Simulation summary

r2SCAN with HSE06 band edges run on orthorhombic barium dititanate (space group Pnma), substitutional carbon on the oxygen site, Wyckoff position 4c at (0.33, 0.25, 0.07), growth conditions giving the defect its lowest formation energy (remark: further charges may be stable) finished: charge-state 0 formation energy (E_F at the VB maximum) = 4.23 eV, charge-state -1 formation energy (E_F at the VB maximum) = 7.23 eV
r2SCAN+rVV10 with HSE06 band edges run on tetragonal SnZnCuAgSe₄ (space group I-4), hydrogen interstitial, growth conditions giving the lowest defect formation energy finished: charge-state +1 formation energy (E_F at the VB maximum) = 0.98 eV, charge-state 0 formation energy (E_F at the VB maximum) = 1.76 eV, charge-state -1 formation energy (E_F at the VB maximum) = 2.55 eV
r2SCAN with HSE06 band edges run on orthorhombic AlY₃O₆ (space group Cmc2₁), substitutional fluorine on the oxygen site, 8b (0.16 0.02 0.27), allowed μ_i giving the lowest defect E_form (remark: further charges may be stable) finished: charge-state +1 formation energy (E_F at the VB maximum) = -3.83 eV, charge-state 0 formation energy (E_F at the VB maximum) = 1.18 eV
r2SCAN+rVV10 with HSE06 band edges run on BiSb3Te6 (space group R-3m), V on Sb's site, in the growth that favours it most finished: charge-state +2 formation energy (E_F at the VB maximum) = 1.67 eV, charge-state +1 formation energy (E_F at the VB maximum) = 1.10 eV, charge-state 0 formation energy (E_F at the VB maximum) = 0.79 eV, charge-state -1 formation energy (E_F at the VB maximum) = 0.79 eV
r2SCAN+rVV10 with HSE06 band edges run on rhombohedral YRbS₂ (space group R-3m), native sulfur interstitial, growth conditions giving the lowest defect formation energy finished: charge-state +2 formation energy (E_F at the VB maximum) = 0.63 eV, charge-state +1 formation energy (E_F at the VB maximum) = 1.07 eV, charge-state 0 formation energy (E_F at the VB maximum) = 1.55 eV, charge-state -2 formation energy (E_F at the VB maximum) = 7.72 eV
r2SCAN with HSE06 band edges run on GaAl4P5 (space group Imm2), Al vacancy, site 4d at 0 0.4 0, in the growth that favours it most (remark: further charges may be stable) finished: charge-state -3 formation energy (E_F at the VB maximum) = 8.08 eV
r2SCAN+rVV10 with HSE06 band edges run on monoclinic GaZnAgTe₃ (space group Cm), substitutional holmium on the silver site, growth conditions giving the lowest defect formation energy (remark: further charges may be stable) finished: charge-state +2 formation energy (E_F at the VB maximum) = 1.67 eV, charge-state +1 formation energy (E_F at the VB maximum) = 2.50 eV, charge-state 0 formation energy (E_F at the VB maximum) = 3.10 eV
r2SCAN with HSE06 band edges run on ilmenite-type magnesium titanate, native magnesium interstitial, growth conditions giving the lowest defect formation energy (remark: further charges may be stable) finished: charge-state +2 formation energy (E_F at the VB maximum) = -6.50 eV, charge-state +1 formation energy (E_F at the VB maximum) = -2.25 eV, charge-state 0 formation energy (E_F at the VB maximum) = 1.97 eV
r2SCAN+rVV10 with HSE06 band edges run on monoclinic ordered MgTe₀.₅Se₀.₅ (space group Cm), substitutional nitrogen on the selenium site, 2a position (0.18, 0, 0.05), optimal growth conditions for forming this defect (remark: further charges may be stable) finished: charge-state 0 formation energy (E_F at the VB maximum) = 2.14 eV, charge-state -1 formation energy (E_F at the VB maximum) = 2.67 eV
r2SCAN+rVV10 with HSE06 band edges run on cubic ordered Hg₀.₂₅Cd₀.₇₅Se (space group P-43m), cadmium-on-mercury antisite, growth conditions giving the lowest defect formation energy finished: charge-state 0 formation energy (E_F at the VB maximum) = -0.06 eV
r2SCAN+rVV10 with HSE06 band edges run on tetragonal ordered CdGe₀.₅Si₀.₅As₂ (space group I-4), germanium vacancy defect, growth conditions giving the lowest defect formation energy (remark: further charges may be stable) finished: charge-state -4 formation energy (E_F at the VB maximum) = 5.74 eV
r2SCAN with HSE06 band edges run on cubic gallium arsenide, native arsenic interstitial, growth conditions giving the lowest defect formation energy finished: charge-state -3 formation energy (E_F at the VB maximum) = 8.10 eV